Calculated properties

CsRb2Ir3Te6 [Cm]
functional: MACE-MPA-0 (machine-learned potential)
unit cell volume: 731.5 Å³
number of atoms in the cell: 24
volume per atom: 30.48 Å³

Cs2KNiF5 [P4/mbm]
functional: PBE+U
unit cell volume (Z = 2): 410.8 Å³

hexagonal diamond Si [P63/mmc]
functional: GGA-PBEsol
volume of the unit cell (4 atoms): 80.07 Å³
volume per atom: 20.02 Å³

K2CrP2S7 [C2/m]
functional: r2SCAN+rVV10
unit-cell volume (48 atoms): 1161 Å³
volume per atom: 24.18 Å³